First-principles data

## BaAg₅ (0001) (P6/mmm)/Ti₂AlC (0001) (P6₃/mmc)
r2SCAN+rVV10 results
work of separation: 3.13 J/m^2
shortest interatomic distance across the interface: 2.84 Å
Φ(film) − Φ(substrate): -0.717 eV

## Sr₂ZnWO₆ (Fm-3m)
HSE06 results
calculated band gap: 4.50 eV

## Ag₂CdGeTe₂Se₂ (Fmm2)
r2SCAN+rVV10 results
phonon free energy at 50 K: 19 meV atom⁻¹
phonon free energy at 100 K: 11 meV atom⁻¹
phonon free energy at 200 K: -19 meV atom⁻¹
phonon free energy at 298 K: -61 meV atom⁻¹
phonon free energy at 600 K: -234 meV atom⁻¹
phonon free energy at 1000 K: -523 meV atom⁻¹

## RbSnVBr₆ (P312)
r2SCAN+U+rVV10 results
electron DOS mass m_de: 14 m0
effective density of states for electrons at room temperature: 1.3e+21 cm⁻³
energy distance to the next-lowest conduction band with the same spin orientation: 2.30 eV
hole effective mass: 15 m0
hole DOS mass m_dh: 17 m0
valence-band effective DOS at room temperature: 1.8e+21 cm⁻³